{"formula": "Fe₇Al₃", "sg": "R3̄m", "xc": "r2SCAN+rVV10, with independent particles", "film extinction coefficient at 365 nm": 2.67, "thin-film refractive index (n) at λ = 365 nm": 2.17}
{"formula": "A15 V₃Co", "xc": "r2SCAN+rVV10, with independent particles", "film extinction coefficient at 365 nm": 3.22, "thin-film refractive index (n) at λ = 365 nm": 2.55}
{"formula": "Bi5Ru2O12", "sg": "C2/m", "xc": "r2SCAN with the gap of HSE06, with independent particles", "film extinction coefficient at 365 nm": 0.67, "thin-film refractive index (n) at λ = 365 nm": 2.50}
{"formula": "Y2IrSn2", "sg": "C2/m", "xc": "r2SCAN, with independent particles", "film extinction coefficient at 365 nm": 2.19, "thin-film refractive index (n) at λ = 365 nm": 2.55}
{"formula": "Pm₂AgHg", "sg": "Fm3̄m", "xc": "r2SCAN+rVV10, with independent particles", "film extinction coefficient at 365 nm": 2.14, "thin-film refractive index (n) at λ = 365 nm": 2.40}